{"compound": "NbRu2Zn", "space_group": "P4/mmm", "method": "DFT (r2SCAN)", "mean Bader charge (Nb) [e]": 1.31, "mean Bader charge (Ru) [e]": -0.78, "mean Bader charge (Zn) [e]": 0.24}
{"compound": "C20H11Cl2F3N4", "space_group": "P-1", "method": "r2SCAN+rVV10", "volume [Å³/atom]": 11.6}
{"compound": "Fm-3m HfO2(111) on Pbam PbZrO3(011)", "method": "r2SCAN+rVV10 with HSE06 band edges", "valence offset (film less substrate) [eV]": -1.24, "conduction offset (film less substrate) [eV]": 0.66}
{"compound": "Zn9Mn3(PO4)8", "space_group": "P-1", "method": "r2SCAN+U", "volume [Å³/atom]": 12.6}
{"compound": "HgAl2SiSb4", "space_group": "I-42m", "system": "temperature: 300", "method": "DFT (r2SCAN)", "lattice thermal conductivity along c at 300 K by the Boltzmann equation in r2SCAN [W/(m K)]": 4.60}
{"compound": "Rb2Mg2BiSb", "space_group": "P4mm", "method": "r2SCAN+rVV10", "mean electron effective mass [m_e]": 0.14}
{"compound": "MgZr3", "space_group": "Pm-3n", "system": "(100) facet", "method": "DFT (r2SCAN)", "surface energy [J/m2]": 1.61}
{"compound": "CsCOF3", "space_group": "P21/c", "method": "diffusion Monte Carlo on cohesion (with LDA's fixed nodes)", "cohesive energy by diffusion Monte Carlo [eV per atom]": 4.38}
{"compound": "rock-salt LaP", "space_group": "Fm-3m", "lab value": "formation enthalpy = -72.2 kcal/mol (NaCl type)", "method": "revPBE+D3", "formation energy [eV/atom]": -1.57}
{"compound": "Y8As4PS3", "space_group": "R-3m", "method": "DFT (r2SCAN)", "electrons per atom (filled shells, Y 4d)": 2.0, "electrons per atom (filled shells, As 4s)": 1.5, "band centre from the Fermi level (filled shells, As 4s) [eV]": -11.32, "electrons per atom (filled shells, As 4p)": 4.0, "band centre from the Fermi level (filled shells, As 4p) [eV]": -3.18, "electrons per atom (filled shells, P 3p)": 4.0}
{"compound": "In2S2Se", "space_group": "Immm", "system": "fixed Sc2S2Se cell", "method": "hybrid DFT (HSE06)", "lowest optical phonon at the zone centre (negative if imaginary) [cm⁻¹]": -38.60}
{"compound": "Ir2HfSn", "space_group": "P63/mmc", "method": "DFT (r2SCAN)", "mean interband ε2 from 800 to 2500 nm": 25}
{"compound": "SrNi3Au2", "space_group": "P6/mmm", "method": "DFT (r2SCAN)", "site moments (Ni) [μB]": 0.58, "site moments (Au) [μB]": 0.03}
{"compound": "AlB2-type HfB2", "system": "ε_[0001] = +2%, uniaxial", "method": "DFT (PBEsol)", "lowest optical phonon at the zone centre (negative if imaginary) [cm⁻¹]": 437.2}
{"compound": "Ba3Si4", "space_group": "P42/mnm", "system": "conduction-band electrons", "method": "HSE06 + SOC", "Seebeck coefficient at 600 K (doping 1e+18 per cm³) [μV/K]": -197, "Seebeck coefficient at 600 K (doping 1e+19 per cm³) [μV/K]": -281, "Seebeck coefficient at 600 K (doping 1e+20 per cm³) [μV/K]": -170, "Seebeck coefficient at 600 K (doping 1e+21 per cm³) [μV/K]": -79}
{"compound": "CdBiAsO5", "space_group": "P-1", "method": "hybrid DFT (HSE06)", "density [g/cm³]": 6.625, "mean distance to the nearest neighbour [Å]": 1.860, "lattice constant a [Å]": 5.537, "lattice constant b [Å]": 7.030, "lattice constant c [Å]": 7.109, "mean distance from the Cd site to its 6 nearest neighbours [Å]": 2.336}